Computed values

Within r2SCAN, a film with its surfaces parallel to the (101) planes of Mo-Cr compound MoCr8 (about 8 Å thick ({310} on the underlying cubic axes)) is found to have a vacuum work function of 4.10 eV.
A (10-10) slab of yttrium platinum aluminum silicide (Y3PtAl3Si2) in P-62m, #189 (11.8 Å film) was studied in HSE12, where its vacuum work function equals 2.98 eV.
A (100) slab of strontium magnesium palladium germanide (SrMgPdGe2) in I-4m2, #119 (4.3 Å film) was studied in r2SCAN+rVV10, where its vacuum work function equals 2.97 eV.
Within r2SCAN, Ca2Sc2Sb2P (100) in I4/mmm, #139 (7.2 Å film) is found to have a vacuum work function of 3.30 eV.